At the r2SCAN level, Ca17O27SnSr9 in R3m, No. 160 shows a volume of the conventional unit cell (hexagonal axes) of 2427 Å³, a number of atoms in the cell of 162 and a volume per atom of 14.98 Å³.

According to r2SCAN, Sc3Ag in Imma has a volume of the conventional unit cell (16 atoms) of 356.0 Å³ and a volume per atom of 22.25 Å³.